DFT results

Within r²SCAN+rVV10 shifted to the HSE06 gap, ZrTe2S6 [C2/m] is found to have a calculated absorption onset relative to the band gap of 0.11 eV, a threshold energy for direct absorption of 10 per micrometer of 1.96 eV, an α at 589 nm (direct transitions only) of 23 per μm and an ideal solar conversion efficiency of a 0.5 micron thick PV cell without phonon-assisted absorption of 28.6 %.
Ag2TiTe3O12 [C2/m] was studied in r²SCAN shifted to the HSE06 gap, where its calculated absorption onset relative to the band gap equals 0.69 eV, its threshold energy for direct absorption of 10 per micrometer equals 4.12 eV, its α at 589 nm (direct transitions only) equals 0.00 per μm and its ideal solar conversion efficiency of a 0.5 micron thick PV cell without phonon-assisted absorption equals 3.0 %.
Within r²SCAN+U shifted to the HSE06 gap, Sr2NbMoO6 [P21/c] is found to have a calculated absorption onset relative to the band gap of 0.96 eV, a threshold energy for direct absorption of 10 per micrometer of 2.53 eV, an α at 589 nm (direct transitions only) of 0.14 per μm and an ideal solar conversion efficiency of a 0.5 micron thick PV cell without phonon-assisted absorption of 9.4 %.
Within r²SCAN shifted to the HSE06 gap, Bi4PdO7 [C2/m] is found to have a calculated absorption onset relative to the band gap of 1.17 eV, a threshold energy for direct absorption of 10 per micrometer of 3.14 eV, an α at 589 nm (direct transitions only) of 0.12 per μm and an ideal solar conversion efficiency of a 0.5 micron thick PV cell without phonon-assisted absorption of 7.4 %.
BaBiAlS4 [P21/m] was studied in r²SCAN shifted to the HSE06 gap+SOC, where its calculated absorption onset relative to the band gap equals 0.06 eV, its threshold energy for direct absorption of 10 per micrometer equals 2.60 eV, its α at 589 nm (direct transitions only) equals 0.00 per μm and its ideal solar conversion efficiency of a 0.5 micron thick PV cell without phonon-assisted absorption equals 13.4 %.
Ac3CuAl2O9 [P-3m1] was studied in r²SCAN shifted to the HSE06 gap, where its calculated absorption onset relative to the band gap equals 0.33 eV, its threshold energy for direct absorption of 10 per micrometer equals 2.65 eV, its α at 589 nm (direct transitions only) equals 0.00 per μm and its ideal solar conversion efficiency of a 0.5 micron thick PV cell without phonon-assisted absorption equals 12.3 %.
Within r²SCAN+rVV10 shifted to the HSE06 gap, C12H16NiO2S8 [P-1] is found to have a calculated absorption onset relative to the band gap of 0.00 eV, a threshold energy for direct absorption of 10 per micrometer of 1.02 eV, an α at 589 nm (direct transitions only) of 3.7 per μm and an ideal solar conversion efficiency of a 0.5 micron thick PV cell without phonon-assisted absorption of 29.6 %.
Within r²SCAN+rVV10 shifted to the HSE06 gap, BiSeCl [Pnma] is found to have a calculated absorption onset relative to the band gap of 0.05 eV, a threshold energy for direct absorption of 10 per micrometer of 3.13 eV, an α at 589 nm (direct transitions only) of 0.00 per μm and an ideal solar conversion efficiency of a 0.5 micron thick PV cell without phonon-assisted absorption of 10.5 %.
Li3US4 [P2/c] was studied in r²SCAN shifted to the HSE06 gap, where its calculated absorption onset relative to the band gap equals 0.39 eV, its threshold energy for direct absorption of 10 per micrometer equals 3.12 eV, its α at 589 nm (direct transitions only) equals 0.00 per μm and its ideal solar conversion efficiency of a 0.5 micron thick PV cell without phonon-assisted absorption equals 8.6 %.
Within r²SCAN+U shifted to the HSE06 gap, alluaudite NaFe3(PO4)3 is found to have a calculated absorption onset relative to the band gap of 0.01 eV, a threshold energy for direct absorption of 10 per micrometer of 1.23 eV, an α at 589 nm (direct transitions only) of 0.085 per μm and an ideal solar conversion efficiency of a 0.5 micron thick PV cell without phonon-assisted absorption of 14.5 %.
Within r²SCAN+rVV10 shifted to the HSE06 gap, Sr4BiS2 [Cmcm] is found to have a calculated absorption onset relative to the band gap of 0.25 eV, a threshold energy for direct absorption of 10 per micrometer of 1.29 eV, an α at 589 nm (direct transitions only) of 9.4 per μm and an ideal solar conversion efficiency of a 0.5 micron thick PV cell without phonon-assisted absorption of 18.1 %.
NaLi2GaSb2 [Pmc21] was studied in r²SCAN shifted to the HSE06 gap, where its calculated absorption onset relative to the band gap equals 0.17 eV, its threshold energy for direct absorption of 10 per micrometer equals 1.70 eV, its α at 589 nm (direct transitions only) equals 22 per μm and its ideal solar conversion efficiency of a 0.5 micron thick PV cell without phonon-assisted absorption equals 8.1 %.
Within r²SCAN+U shifted to the HSE06 gap, Li2CeCoF8 [Cmmm] is found to have a calculated absorption onset relative to the band gap of 0.60 eV, a threshold energy for direct absorption of 10 per micrometer of 2.35 eV, an α at 589 nm (direct transitions only) of 0.00 per μm and an ideal solar conversion efficiency of a 0.5 micron thick PV cell without phonon-assisted absorption of 11.8 %.
Within r²SCAN+U shifted to the HSE06 gap, YMoO4 [C2/c] is found to have a calculated absorption onset relative to the band gap of 1.42 eV, a threshold energy for direct absorption of 10 per micrometer of 4.07 eV, an α at 589 nm (direct transitions only) of 0.28 per μm and an ideal solar conversion efficiency of a 0.5 micron thick PV cell without phonon-assisted absorption of 8.3 %.
Ba10N5ClF4 [R-3m] was studied in r²SCAN shifted to the HSE06 gap, where its calculated absorption onset relative to the band gap equals 0.24 eV, its threshold energy for direct absorption of 10 per micrometer equals 3.00 eV, its α at 589 nm (direct transitions only) equals 0.71 per μm and its ideal solar conversion efficiency of a 0.5 micron thick PV cell without phonon-assisted absorption equals 19.1 %.
Within r²SCAN shifted to the HSE06 gap, Ac2CuO4 [I4/mmm] is found to have a calculated absorption onset relative to the band gap of 0.41 eV, a threshold energy for direct absorption of 10 per micrometer of 2.75 eV, an α at 589 nm (direct transitions only) of 0.00 per μm and an ideal solar conversion efficiency of a 0.5 micron thick PV cell without phonon-assisted absorption of 14.8 %.
Within r²SCAN shifted to the HSE06 gap, SrGeS2 [Pm] is found to have a calculated absorption onset relative to the band gap of 0.01 eV, a threshold energy for direct absorption of 10 per micrometer of 2.17 eV, an α at 589 nm (direct transitions only) of 9.2 per μm and an ideal solar conversion efficiency of a 0.5 micron thick PV cell without phonon-assisted absorption of 32.3 %.
Within r²SCAN+rVV10 shifted to the HSE06 gap, TiSn2Se6 [C2/m] is found to have a calculated absorption onset relative to the band gap of 0.66 eV, a threshold energy for direct absorption of 10 per micrometer of 1.33 eV, an α at 589 nm (direct transitions only) of 24 per μm and an ideal solar conversion efficiency of a 0.5 micron thick PV cell without phonon-assisted absorption of 10.9 %.
Ca2BiAt [R-3m] was studied in r²SCAN shifted to the HSE06 gap+SOC, where its calculated absorption onset relative to the band gap equals 0.35 eV, its threshold energy for direct absorption of 10 per micrometer equals 1.96 eV, its α at 589 nm (direct transitions only) equals 14 per μm and its ideal solar conversion efficiency of a 0.5 micron thick PV cell without phonon-assisted absorption equals 20.7 %.
Rb2SnAs2S6 [P-3] was studied in r²SCAN+rVV10 shifted to the HSE06 gap, where its calculated absorption onset relative to the band gap equals 0.09 eV, its threshold energy for direct absorption of 10 per micrometer equals 2.63 eV, its α at 589 nm (direct transitions only) equals 3.9 per μm and its ideal solar conversion efficiency of a 0.5 micron thick PV cell without phonon-assisted absorption equals 24.9 %.
Within r²SCAN shifted to the HSE06 gap, CaAl2C2 [P-3m1] is found to have a calculated absorption onset relative to the band gap of 1.18 eV, a threshold energy for direct absorption of 10 per micrometer of 2.87 eV, an α at 589 nm (direct transitions only) of 0.00 per μm and an ideal solar conversion efficiency of a 0.5 micron thick PV cell without phonon-assisted absorption of 3.8 %.
NaLa5Se8 [I-4] was studied in r²SCAN+rVV10 shifted to the HSE06 gap, where its calculated absorption onset relative to the band gap equals 0.23 eV, its threshold energy for direct absorption of 10 per micrometer equals 2.97 eV, its α at 589 nm (direct transitions only) equals 0.00 per μm and its ideal solar conversion efficiency of a 0.5 micron thick PV cell without phonon-assisted absorption equals 10.7 %.
Ag2HgSnTe3S [Cm] was studied in r²SCAN shifted to the HSE06 gap+SOC, where its calculated absorption onset relative to the band gap equals 0.02 eV, its threshold energy for direct absorption of 10 per micrometer equals 1.41 eV, its α at 589 nm (direct transitions only) equals 24 per μm and its ideal solar conversion efficiency of a 0.5 micron thick PV cell without phonon-assisted absorption equals 11.9 %.
Within r²SCAN+rVV10 shifted to the HSE06 gap, BaCuBr4 [I-4m2] is found to have a calculated absorption onset relative to the band gap of 0.09 eV, a threshold energy for direct absorption of 10 per micrometer of 2.23 eV, an α at 589 nm (direct transitions only) of 0.00 per μm and an ideal solar conversion efficiency of a 0.5 micron thick PV cell without phonon-assisted absorption of 17.2 %.
N2TeSe2 [C2/m] was studied in r²SCAN+rVV10 shifted to the HSE06 gap, where its calculated absorption onset relative to the band gap equals 0.57 eV, its threshold energy for direct absorption of 10 per micrometer equals 1.56 eV, its α at 589 nm (direct transitions only) equals 34 per μm and its ideal solar conversion efficiency of a 0.5 micron thick PV cell without phonon-assisted absorption equals 16.8 %.
SrLa4ON4 [I4/m] was studied in r²SCAN shifted to the HSE06 gap, where its calculated absorption onset relative to the band gap equals 0.01 eV, its threshold energy for direct absorption of 10 per micrometer equals 1.74 eV, its α at 589 nm (direct transitions only) equals 15 per μm and its ideal solar conversion efficiency of a 0.5 micron thick PV cell without phonon-assisted absorption equals 32.5 %.
Within r²SCAN shifted to the HSE06 gap, Tl4NpO5 [I4/m] is found to have a calculated absorption onset relative to the band gap of 0.62 eV, a threshold energy for direct absorption of 10 per micrometer of 3.30 eV, an α at 589 nm (direct transitions only) of 0.00 per μm and an ideal solar conversion efficiency of a 0.5 micron thick PV cell without phonon-assisted absorption of 4.4 %.
Within r²SCAN+rVV10 shifted to the HSE06 gap, Cu2Ga2Te3Se [C2] is found to have a calculated absorption onset relative to the band gap of 0.08 eV, a threshold energy for direct absorption of 10 per micrometer of 2.23 eV, an α at 589 nm (direct transitions only) of 7.2 per μm and an ideal solar conversion efficiency of a 0.5 micron thick PV cell without phonon-assisted absorption of 30.7 %.
Within r²SCAN+rVV10 shifted to the HSE06 gap, FeSbO2At [P21/m] is found to have a calculated absorption onset relative to the band gap of 0.16 eV, a threshold energy for direct absorption of 10 per micrometer of 1.85 eV and an ideal solar conversion efficiency of a 0.5 micron thick PV cell without phonon-assisted absorption of 23.2 %.
EuDy2S4 [Pnma] was studied in r²SCAN shifted to the HSE06 gap (remark: 4f levels left out), where its calculated absorption onset relative to the band gap equals 0.00 eV, its threshold energy for direct absorption of 10 per micrometer equals 2.57 eV, its α at 589 nm (direct transitions only) equals 7.5 per μm and its ideal solar conversion efficiency of a 0.5 micron thick PV cell without phonon-assisted absorption equals 30.0 %.
Sr13Mn8O30 [P-1] was studied in r²SCAN+U shifted to the HSE06 gap, where its calculated absorption onset relative to the band gap equals 0.10 eV, its threshold energy for direct absorption of 10 per micrometer equals 1.74 eV, its α at 589 nm (direct transitions only) equals 11 per μm and its ideal solar conversion efficiency of a 0.5 micron thick PV cell without phonon-assisted absorption equals 29.0 %.
Within r²SCAN+U shifted to the HSE06 gap, Ba3Fe2O8 [C2/m] is found to have a calculated absorption onset relative to the band gap of 0.30 eV, a threshold energy for direct absorption of 10 per micrometer of 1.95 eV, an α at 589 nm (direct transitions only) of 19 per μm and an ideal solar conversion efficiency of a 0.5 micron thick PV cell without phonon-assisted absorption of 18.7 %.